According to r2SCAN+rVV10, Ca8As5Se (I-4) has a V/N of 25.0 A^3/atom.
At the DFT-PBEsol level, trigonal AlBP2 (No. 156) (-1% uniaxial strain along [11-20]) shows a calculated direct band gap of 1.193 eV.
At the r2SCAN+rVV10 with HSE06 band edges level, Ti2AlC (0001)/SrSi6N8 (010) (remark: this method failed a lab check: a barrier's change between two metals on one substrate) shows an electron barrier height of 1.75 eV and a hole barrier height of 2.69 eV.
At the DFT-r2SCAN level, CaScPt2Al (I-4m2) shows a bulk modulus K of 103 GPa.
According to PET-OMat-S (machine-learned potential), CrB-type NbB (+1.5% biaxial strain in the (010) plane) has a lowest Γ-point phonon frequency excluding acoustic modes (imaginary reported as negative) of 205.1 cm-1.
At the DFT-r2SCAN level, tetragonal LaCoRh2B (No. 123) shows a La 5d contribution to N(E_F) in states per eV per La atom of 0.083, a La 4f contribution to N(E_F) in states per eV per La atom of 0.012, a Co 3d contribution to N(E_F) in states per eV per Co atom of 0.60, a Rh 4d contribution to N(E_F) in states per eV per Rh atom of 0.25 and a B 2p contribution to N(E_F) in states per eV per B atom of 0.084.
According to r2SCAN+rVV10, YAg2Cl5 (C2/c) has an electric field gradient V_zz at Ag of 3.12 ×10²¹ V/m², an Ag quadrupolar asymmetry parameter η_Q of 0.98, an electric field gradient V_zz at Y of 4.66 ×10²¹ V/m² and an Y quadrupolar asymmetry parameter η_Q of 0.84.
At the r2SCAN+rVV10 level, monoclinic C10H8CaF4O6 (No. 15) shows an effective hole mass along a direction 5° from the a axis of 30 mₑ.